Simulation summary

rhombohedral Rh<sub>3</sub>Co<sub>3</sub>Ti<sub>2</sub> [R-3m] was studied in PET-OMat-S (machine-learned potential), where its cell volume per atom equals 13.0 Å3/atom.